- MnCoB2 (Pmc21, orthorhombic): DFT (r2SCAN) states at the Fermi level per eV per atom of its element (Mn 3d) 0.63, states at the Fermi level per eV per atom of its element (Co 3d) 0.72, states at the Fermi level per eV per atom of its element (B 2p) 0.088
- ErNi2B2C (I4/mmm, tetragonal): DFT (r2SCAN) states at the Fermi level per eV per atom of its element (Er 5d) 0.55, states at the Fermi level per eV per atom of its element (Ni 3d) 0.82, states at the Fermi level per eV per atom of its element (B 2p) 0.27, states at the Fermi level per eV per atom of its element (C 2p) 0.11
- ZrPd2Al5 (I4/mmm, tetragonal): DFT (r2SCAN) states at the Fermi level per eV per atom of its element (Zr 4d) 0.27, states at the Fermi level per eV per atom of its element (Pd 4d) 0.17, states at the Fermi level per eV per atom of its element (Al 3p) 0.13
- Sc2Si (Pnma, orthorhombic): DFT (r2SCAN) states at the Fermi level per eV per atom of its element (Sc 3d) 0.56, states at the Fermi level per eV per atom of its element (Si 3p) 0.082
- K2Cu3CdF12 (R-3m, rhombohedral): DFT (r2SCAN) states at the Fermi level per eV per atom of its element (Cu 3d) 0.83, states at the Fermi level per eV per atom of its element (Cd 4d) 0.00, states at the Fermi level per eV per atom of its element (F 2p) 0.11
- Hf4PdGa (I422, tetragonal): DFT (r2SCAN) states at the Fermi level per eV per atom of its element (Hf 5d) 1.01, states at the Fermi level per eV per atom of its element (Pd 4d) 0.21, states at the Fermi level per eV per atom of its element (Ga 4s) 0.018, states at the Fermi level per eV per atom of its element (Ga 4p) 0.28
- LaMg3Pt (P21/m): DFT (r2SCAN) states at the Fermi level per eV per atom of its element (La 5d) 0.85, states at the Fermi level per eV per atom of its element (La 4f) 0.10, states at the Fermi level per eV per atom of its element (Pt 5d) 0.12
- LaRuSn3 (I4mm, tetragonal): DFT (r2SCAN) states at the Fermi level per eV per atom of its element (La 5d) 0.30, states at the Fermi level per eV per atom of its element (La 4f) 0.11, states at the Fermi level per eV per atom of its element (Ru 4d) 0.66, states at the Fermi level per eV per atom of its element (Sn 5s) 0.055, states at the Fermi level per eV per atom of its element (Sn 5p) 0.22
- Cr3GaN (P21/m): DFT (r2SCAN) states at the Fermi level per eV per atom of its element (Cr 3d) 0.28, states at the Fermi level per eV per atom of its element (Ga 4s) 0.011, states at the Fermi level per eV per atom of its element (Ga 4p) 0.10, states at the Fermi level per eV per atom of its element (N 2p) 0.078
- PdAg2Au (P4/mmm, tetragonal): DFT (r2SCAN) states at the Fermi level per eV per atom of its element (Pd 4d) 0.20, states at the Fermi level per eV per atom of its element (Ag 4d) 0.058, states at the Fermi level per eV per atom of its element (Au 5d) 0.081
- Ni7Sn3 (C2/m, monoclinic): DFT (r2SCAN) states at the Fermi level per eV per atom of its element (Ni 3d) 0.56, states at the Fermi level per eV per atom of its element (Sn 5s) 0.045, states at the Fermi level per eV per atom of its element (Sn 5p) 0.26
- Cs2YMg3F12 (R-3m, rhombohedral): DFT (r2SCAN) states at the Fermi level per eV per atom of its element (Y 4d) 0.009, states at the Fermi level per eV per atom of its element (F 2p) 0.75
- CaGa4Al (P6/mmm, hexagonal): DFT (r2SCAN) states at the Fermi level per eV per atom of its element (Ca 3d) 0.36, states at the Fermi level per eV per atom of its element (Ga 4s) 0.048, states at the Fermi level per eV per atom of its element (Ga 4p) 0.28, states at the Fermi level per eV per atom of its element (Al 3p) 0.20
- La4CoRu (P21/c, monoclinic): DFT (r2SCAN) states at the Fermi level per eV per atom of its element (La 5d) 0.65, states at the Fermi level per eV per atom of its element (La 4f) 0.058, states at the Fermi level per eV per atom of its element (Co 3d) 0.24, states at the Fermi level per eV per atom of its element (Ru 4d) 0.16
- Nd4Mg3Co2 (P2/m): DFT (r2SCAN) states at the Fermi level per eV per atom of its element (Nd 5d) 1.09, states at the Fermi level per eV per atom of its element (Co 3d) 0.51
- Ti3TaN (Pm-3m): DFT (r2SCAN) states at the Fermi level per eV per atom of its element (Ti 3d) 0.50, states at the Fermi level per eV per atom of its element (Ta 5d) 0.60, states at the Fermi level per eV per atom of its element (N 2p) 0.019
- HoPtSi (Pnma, orthorhombic): DFT (r2SCAN) states at the Fermi level per eV per atom of its element (Ho 5d) 0.47, states at the Fermi level per eV per atom of its element (Pt 5d) 0.23, states at the Fermi level per eV per atom of its element (Si 3p) 0.36
- T-50 B: DFT (r2SCAN) states at the Fermi level per eV per atom of its element (B 2p) 0.26
- YHfGa6 (P4/mmm, tetragonal): DFT (r2SCAN) states at the Fermi level per eV per atom of its element (Y 4d) 0.29, states at the Fermi level per eV per atom of its element (Hf 5d) 0.38, states at the Fermi level per eV per atom of its element (Ga 4s) 0.062, states at the Fermi level per eV per atom of its element (Ga 4p) 0.16
- La3SbN (Cmmm, orthorhombic): r2SCAN+rVV10 states at the Fermi level per eV per atom of its element (La 5d) 0.77, states at the Fermi level per eV per atom of its element (La 4f) 0.11, states at the Fermi level per eV per atom of its element (Sb 5s) 0.008, states at the Fermi level per eV per atom of its element (Sb 5p) 0.14, states at the Fermi level per eV per atom of its element (N 2p) 0.049
- Sc3HfAu4 (R-3m, rhombohedral): DFT (r2SCAN) states at the Fermi level per eV per atom of its element (Sc 3d) 0.95, states at the Fermi level per eV per atom of its element (Hf 5d) 1.25, states at the Fermi level per eV per atom of its element (Au 5d) 0.11
- Y2ZnSn (P21/m, monoclinic): DFT (r2SCAN) states at the Fermi level per eV per atom of its element (Y 4d) 1.04, states at the Fermi level per eV per atom of its element (Zn 3d) 0.012, states at the Fermi level per eV per atom of its element (Sn 5s) 0.011, states at the Fermi level per eV per atom of its element (Sn 5p) 0.17
- LaMn2As2 (I4/mmm, tetragonal): DFT (r2SCAN) states at the Fermi level per eV per atom of its element (La 5d) 0.73, states at the Fermi level per eV per atom of its element (La 4f) 0.054, states at the Fermi level per eV per atom of its element (Mn 3d) 0.48, states at the Fermi level per eV per atom of its element (As 4s) 0.003, states at the Fermi level per eV per atom of its element (As 4p) 0.040
- Mg14GaSn (P4/mmm, tetragonal): DFT (r2SCAN) states at the Fermi level per eV per atom of its element (Ga 4s) 0.047, states at the Fermi level per eV per atom of its element (Ga 4p) 0.52, states at the Fermi level per eV per atom of its element (Sn 5s) 0.033, states at the Fermi level per eV per atom of its element (Sn 5p) 0.44
- SrZn2 (P63/mmc, hexagonal): DFT (r2SCAN) states at the Fermi level per eV per atom of its element (Sr 4d) 0.74, states at the Fermi level per eV per atom of its element (Zn 3d) 0.007
- ordered Mg0.2Zn0.8Ga (C2/m, monoclinic): DFT (r2SCAN) states at the Fermi level per eV per atom of its element (Zn 3d) 0.011, states at the Fermi level per eV per atom of its element (Ga 4s) 0.069, states at the Fermi level per eV per atom of its element (Ga 4p) 0.27
- Co5Al2SiB2 (P4/mbm, tetragonal): DFT (r2SCAN) states at the Fermi level per eV per atom of its element (Co 3d) 0.44, states at the Fermi level per eV per atom of its element (Al 3p) 0.11, states at the Fermi level per eV per atom of its element (Si 3p) 0.15, states at the Fermi level per eV per atom of its element (B 2p) 0.12
- ScIn (P4/mmm, tetragonal): DFT (r2SCAN) states at the Fermi level per eV per atom of its element (Sc 3d) 0.82, states at the Fermi level per eV per atom of its element (In 5s) 0.019, states at the Fermi level per eV per atom of its element (In 5p) 0.17
- TiSnS4 (C2/m, monoclinic): r2SCAN+rVV10 states at the Fermi level per eV per atom of its element (Ti 3d) 0.042, states at the Fermi level per eV per atom of its element (Sn 5s) 0.025, states at the Fermi level per eV per atom of its element (Sn 5p) 0.001, states at the Fermi level per eV per atom of its element (S 3p) 0.047
- La2Mg2Zn15 (R-3m, rhombohedral): DFT (r2SCAN) states at the Fermi level per eV per atom of its element (La 5d) 0.68, states at the Fermi level per eV per atom of its element (La 4f) 0.080, states at the Fermi level per eV per atom of its element (Zn 3d) 0.005
- PtCu3 (I4/mmm, tetragonal): DFT (r2SCAN) states at the Fermi level per eV per atom of its element (Pt 5d) 0.27, states at the Fermi level per eV per atom of its element (Cu 3d) 0.12
- PdSbO4 (Pnc2, orthorhombic): DFT (r2SCAN) states at the Fermi level per eV per atom of its element (Pd 4d) 0.66, states at the Fermi level per eV per atom of its element (Sb 5s) 0.012, states at the Fermi level per eV per atom of its element (Sb 5p) 0.029, states at the Fermi level per eV per atom of its element (O 2p) 0.15